First-principles data

formula & space group & theory & remark & result \\
\hline
VNbC & I-4m2 & DFT (PBEsol) & - & unit cell volume 151.6 Å³; number of atoms in the cell 12; volume per atom 12.63 Å³ \\
Ta4Nb2Mo & Cmmm & TM & - & unit cell volume (Z = 2) 251.5 Å³ \\
Sc2Ni6Si & C2/m & r²SCAN+rVV10 & - & unit cell volume 229.1 Å³; number of formula units Z 2; volume per atom 12.73 Å³ \\
KMoCl6 & C2/c & r²SCAN+U+rVV10 & - & unit cell volume (Z = 4) 862.7 Å³ \\
Ta3Rh & Fm-3m & MS0 & - & unit cell volume (Z = 4) 261.5 Å³; volume per atom 16.34 Å³ \\
Cu2Fe2O3 & I41/amd & PBE+U & - & unit cell volume (Z = 4) 375.2 Å³ \\
LuAg2NiO4 & C2/m & SevenNet-0 (machine-learned potential) & - & unit cell volume (Z = 2) 224.9 Å³; volume per atom 14.06 Å³ \\
Co2In2Si3 & P-3m1 & DFT (r2SCAN) & - & unit cell volume (70 atoms) 1133 Å³ \\
wurtzite CdS & P63mc & DFT (PBE) & - & unit cell volume 104.3 Å³; number of formula units Z 2 \\
YSc3GaN5 & I4mm & DFT (PBEsol) & - & unit cell volume (Z = 2) 232.2 Å³; volume per atom 11.61 Å³ \\
Ag2In2Se3S & C2 & r²SCAN+rVV10 & - & unit cell volume 423.0 Å³; number of formula units Z 2; volume per atom 26.44 Å³ \\
ordered Ga0.8Al0.2Sb & R3m & DFT (PBEsol) & - & unit cell volume (hexagonal axes) 859.8 Å³; number of atoms in the cell 30 \\
YPtSi3 & I4mm & DFT (PBEsol) & - & unit cell volume 170.3 Å³; number of atoms in the cell 10 \\
BaAuZn & P-6m2 & DFT (r2SCAN) & - & unit cell volume 83.79 Å³; number of formula units Z 1; volume per atom 27.93 Å³ \\
In2GaF8 & C2/m & DFT (r2SCAN) & - & unit cell volume 274.1 Å³; number of formula units Z 2; volume per atom 12.46 Å³ \\
Cs2TeN2 & R-3m & SCAN & - & unit cell volume (hexagonal axes) 539.1 Å³; number of formula units Z 3 \\
LaPt4Al6 & P-6m2 & DFT (r2SCAN) & - & unit cell volume (Z = 1) 187.4 Å³ \\
MgCrRh2 & P4/mmm & DFT (r2SCAN) & - & unit cell volume (Z = 1) 56.65 Å³ \\
Sr2ZrMnO6 & P4/mmm & PET-OMat-S (machine-learned potential) & not the ground state & unit cell volume (Z = 1) 132.6 Å³ \\
K2MgTiSi2 & P-4m2 & DFT (r2SCAN) & - & unit cell volume 160.7 Å³; number of formula units Z 1 \\
Eu2BrClF2 & P4mm & DFT (r2SCAN) & - & unit cell volume (6 atoms) 123.2 Å³ \\
In2Al3As5 & R3m & LAK & - & unit cell volume (hexagonal axes) 779.8 Å³; number of formula units Z 3 \\
RbKCd2Br6 & C2/c & r²SCAN+rVV10 & - & unit cell volume 1325 Å³; number of formula units Z 4 \\
cubic perovskite BaTiO3 & - & DFT (r2SCAN) & - & unit cell volume 64.39 Å³; number of atoms in the cell 5 \\
Ga4BNP4 & Cm & hybrid DFT (HSE06) & - & unit cell volume (20 atoms) 329.0 Å³ \\
Bi2O3 & P63mc & DFT (r2SCAN) & - & unit cell volume 305.0 Å³; number of formula units Z 4 \\
t-LaVO4 & - & DFT (PBE) & - & unit cell volume (24 atoms) 372.4 Å³ \\
Li2Pt3B & P4332 & DFT (r2SCAN) & - & unit cell volume 312.7 Å³; number of formula units Z 4; volume per atom 13.03 Å³ \\
In4Al2N5P & Cm & PET-OMAD-S (machine-learned potential) & - & unit cell volume 360.4 Å³; number of atoms in the cell 24 \\
Ba3MgN & Pm-3m & DFT (PBEsol) & - & unit cell volume (5 atoms) 173.3 Å³; volume per atom 34.66 Å³ \\
zircon LuVO4 & - & DFT (PBEsol) & - & unit cell volume (24 atoms) 303.2 Å³; volume per atom 12.63 Å³ \\
SrPtCu & P-6m2 & WC & - & unit cell volume 65.26 Å³; number of atoms in the cell 3 \\